{"formula": "YbGaAl", "sg": "P63/mmc, hexagonal", "xc": "r2SCAN", "computed band gap with spin-orbit coupling [eV]": 0.00}
{"formula": "CsLaZnTe3", "sg": "Cmcm", "xc": "r2SCAN+rVV10", "bulk modulus [GPa]": 20}
{"formula": "BiScSbO6", "sg": "P-31c, trigonal", "xc": "r2SCAN", "states at the Fermi level per eV per atom of its element (Bi 6s)": 0.59, "states at the Fermi level per eV per atom of its element (Bi 6p)": 0.017, "states at the Fermi level per eV per atom of its element (Sc 3d)": 0.084, "states at the Fermi level per eV per atom of its element (Sb 5s)": 0.011, "states at the Fermi level per eV per atom of its element (Sb 5p)": 0.038, "states at the Fermi level per eV per atom of its element (O 2p)": 0.30}
{"formula": "PdTe2", "sg": "Pa-3", "xc": "r2SCAN", "wavelength (dip in reflectance) [nm]": 400, "reflectance (dip in reflectance) [%]": 47}